Simulation summary

Sr3SiO (space group Pnma) by r2SCAN => formation energy per atom -1.49 eV/atom